First-principles data

BEEF-vdW run on Ta5Al (space group C2/m), at 9 GPa finished: density of states within about 0.2 eV of the Fermi energy = 0.777 states/eV per atom
PBEsol run on ZnAgBaAs₂ (space group I4̄m2, #119) finished: density of states within about 0.2 eV of the Fermi energy = 0.360 states/eV per atom, VRH shear modulus G = 21.15 GPa, modulus of elasticity (Hill average) = 56.80 GPa, elastic stiffness c11 = 110.0 GPa, elastic stiffness c12 = 30.40 GPa, elastic stiffness c13 = 49.17 GPa
r2SCAN+rVV10 run on IrZr₆Se₂ (space group P6̄2m, #189) (remark: doubtful: the k-mesh, or the interpolation on it, may be too coarse) finished: density of states within about 0.2 eV of the Fermi energy = 0.502 states/eV per atom
r2SCAN run on ScNb₂Mg₂ (space group I4/mmm, #139) (remark: doubtful) finished: density of states within about 0.2 eV of the Fermi energy = 0.862 states/eV per atom
LDA (VWN) run on TaTe2 (space group R3m), at 6 GPa finished: density of states within about 0.2 eV of the Fermi energy = 0.855 states/eV per atom, Fermi velocity averaged over the Fermi surface = 2.722 10⁵ m/s
PBEsol run on CaMg5Ag2 (space group Immm) finished: density of states within about 0.2 eV of the Fermi energy = 0.492 states/eV per atom
HSE03 run on niobium disulfide (space group P6̄m2, #187) finished: density of states within about 0.2 eV of the Fermi energy = 0.775 states/eV per atom
TM run on A15 V3Ge (space group Pm-3n), +3% uniaxial strain along [110] finished: density of states within about 0.2 eV of the Fermi energy = 1.393 states/eV per atom
HISS run on Al₄Pd₅Y (space group P4/mmm, #123), -0.75% uniaxial strain along [100] (remark: doubtful) finished: density of states within about 0.2 eV of the Fermi energy = 0.297 states/eV per atom
rMS-RPBEl run on Fe₂CrTiTa₄ (space group P4/mmm, #123), on the lattice of Ta4TiNbFe2 finished: density of states within about 0.2 eV of the Fermi energy = 0.634 states/eV per atom, spin polarization ratio near the Fermi energy = 18.97 %, maximum site-projected spin moment = 1.140 μ_B
vdW-DF run on barium hexafluororhodate(IV) (space group R3̄m, #166) finished: density of states within about 0.2 eV of the Fermi energy = 0.835 states/eV per atom, spin polarization ratio near the Fermi energy = -96.91 %, maximum site-projected spin moment = 0.635 μ_B
LDA run on NiAuY (space group Imma, #74), on the lattice of YPtNi finished: density of states within about 0.2 eV of the Fermi energy = 0.619 states/eV per atom
LDA (VWN) run on AgCu₂Ru₃ (space group P3m1, #156), on the lattice of Ru3Ir2Ag finished: density of states within about 0.2 eV of the Fermi energy = 1.110 states/eV per atom, maximum site-projected spin moment = 0.000 μ_B
MS0 run on Al₄AuRhY₂ (space group Amm2, #38) finished: density of states within about 0.2 eV of the Fermi energy = 0.391 states/eV per atom
HSEsol run on ordered W₀.₅Mo₀.₅Al (space group Pm, #6) finished: density of states within about 0.2 eV of the Fermi energy = 0.405 states/eV per atom
WC run on Sn₂AgPd₂ (space group P3̄m1, #164) finished: density of states within about 0.2 eV of the Fermi energy = 0.292 states/eV per atom
r2SCAN+rVV10 run on GaFe₅ (space group Cmmm, #65), +0.8% biaxial strain in the (001) plane finished: density of states within about 0.2 eV of the Fermi energy = 0.542 states/eV per atom, spin polarization ratio near the Fermi energy = -34.24 %, maximum site-projected spin moment = 2.823 μ_B
LDA (VWN) run on Ir₄Nb (space group I4/m, #87) finished: density of states within about 0.2 eV of the Fermi energy = 0.827 states/eV per atom
LDA run on full-Heusler AlCo₂Mn, +1.5% biaxial strain in the (001) plane finished: density of states within about 0.2 eV of the Fermi energy = 0.572 states/eV per atom, Fermi velocity averaged over the Fermi surface = 1.475 10⁵ m/s, spin polarization ratio near the Fermi energy = 84.99 %, maximum site-projected spin moment = 2.478 μ_B, magnetocrystalline anisotropy energy (positive for an easy axis) = -0.033 meV/atom, Ku = -0.475 MJ/m³
r2SCAN run on molybdenum diarsenide (space group Cmc2₁, #36), -2% biaxial strain in the (001) plane finished: density of states within about 0.2 eV of the Fermi energy = 0.162 states/eV per atom, energy difference ΔE with respect to the unstrained lattice = 13.69 meV/atom, average in-plane stress (tensile positive) = -6.451 GPa
r2SCAN run on PtCoCu6 (space group P4/mmm) finished: density of states within about 0.2 eV of the Fermi energy = 0.371 states/eV per atom, spin polarization ratio near the Fermi energy = -25.32 %, maximum site-projected spin moment = 1.812 μ_B
r2SCAN run on InPd (space group P63/mmc), on the lattice of InCu finished: density of states within about 0.2 eV of the Fermi energy = 0.337 states/eV per atom, Fermi velocity averaged over the Fermi surface = 9.570 10⁵ m/s
HSEsol run on InRh₇ (space group Fm3̄m, #225) finished: density of states within about 0.2 eV of the Fermi energy = 0.781 states/eV per atom
HSE06 run on GeAs (space group I4mm) finished: density of states within about 0.2 eV of the Fermi energy = 0.196 states/eV per atom, Fermi velocity averaged over the Fermi surface = 16.67 10⁵ m/s
SCAN+rVV10 run on InZnCaBa (space group F4̄3m, #216) finished: density of states within about 0.2 eV of the Fermi energy = 0.691 states/eV per atom, Fermi velocity averaged over the Fermi surface = 4.867 10⁵ m/s
HSE06 run on Ga₃Cu₂Sc (space group P6/mmm, #191) finished: density of states within about 0.2 eV of the Fermi energy = 0.252 states/eV per atom
r2SCAN+rVV10 run on PdIrNb₂ (110) surface (space group P4/mmm, #123), 6.0 Å film finished: density of states within about 0.2 eV of the Fermi energy = 0.779 states/eV per atom
WC run on Sc₃Sb₂Te (space group P3̄m1, #164) finished: density of states within about 0.2 eV of the Fermi energy = 0.394 states/eV per atom
LDA run on ZnSr₂Ba₂ (space group I4/mmm, #139) finished: density of states within about 0.2 eV of the Fermi energy = 1.225 states/eV per atom
vdW-DF3-opt2 run on Cu₂AgI₄ (space group P4̄2m, #111), -1% biaxial strain in the (110) plane finished: density of states within about 0.2 eV of the Fermi energy = 0.759 states/eV per atom
LDA run on HfZrTi2As2 (space group I4mm) finished: density of states within about 0.2 eV of the Fermi energy = 0.502 states/eV per atom